r²SCAN predicts that TiW2NbSi4 (space group Pmm2) has a conventional cell volume of 119.3 Å³, a number of atoms in the cell of 8 and a volume per atom of 14.91 Å³.
r²SCAN predicts that Ni4Sb (space group I4/m) has a conventional cell volume (10 atoms) of 121.0 Å³ and a volume per atom of 12.10 Å³.
PET-MAD-S 1.6 (machine-learned potential) gives K4PtPd (space group R-3m) a conventional cell volume (hexagonal axes, Z = 3) of 659.5 Å³.
r2SCAN+rVV10 gives Zr3PbC (space group Pm-3m) a conventional cell volume (Z = 1) of 95.70 Å³.
LDA gives Au5Bi (space group P2/m) a conventional cell volume of 110.9 Å³, a number of atoms in the cell of 6 and a volume per atom of 18.48 Å³.
r²SCAN predicts that Pd4InGaAl2 (space group P2_1) has a conventional cell volume of 245.8 Å³ and a number of formula units Z of 2.
r²SCAN predicts that Ni2TaAl (space group Fm-3m) has a conventional cell volume (Z = 4) of 209.1 Å³ and a volume per atom of 13.07 Å³.
PBEsol predicts that rock salt LiI has a conventional cell volume of 205.6 Å³ and a number of formula units Z of 4.
r²SCAN gives ScRh3Zn4 (space group Cmcm) a conventional cell volume (32 atoms) of 455.4 Å³.
r²SCAN gives SiSn (space group P-6m2) a conventional cell volume of 108.6 Å³ and a number of formula units Z of 2.
r2SCAN+rVV10 predicts that NiAs-type CoAs has a conventional cell volume of 53.40 Å³ and a number of atoms in the cell of 4.
PBEsol predicts that InGaPSb (space group P2221) has a conventional cell volume of 214.7 Å³ and a number of formula units Z of 2.